DFT results

Compound & Symmetry & Functional & Result \\
\hline
C1 Ge1 Si2 & #31 & GFN1-xTB (tight binding) & volume of the unit cell 136.1 Å³; number of atoms in the cell 8; volume per atom 17.02 Å³ \\
Ba4 Ge3 O12 Sn1 & #1 & HSE06 & volume of the unit cell 349.6 Å³; number of formula units Z 1 \\
fluorite CdF$_{2}$ & - & PET-OMAD-S (machine-learned potential) & volume of the unit cell (Z = 4) 156.6 Å³ \\
As2 Ba3 La1 & #71 & PBEsol & volume of the unit cell 402.0 Å³; number of formula units Z 2 \\
Au2 In3 & #194 & r2SCAN & volume of the unit cell (10 atoms) 231.7 Å³; volume per atom 23.17 Å³ \\
Pt7Ag & Fm-3m & r2SCAN+rVV10 & volume of the unit cell (Z = 4) 487.6 Å³ \\
TaSnTe4 & P-6m2 & rev-vdW-DF2 & volume of the unit cell (6 atoms) 175.2 Å³; volume per atom 29.20 Å³ \\
ordered W$_{0.75}$Mo$_{0.25}$O$_{2}$ & #187 & r2SCAN+rVV10 & volume of the unit cell (12 atoms) 135.7 Å³; volume per atom 11.31 Å³ \\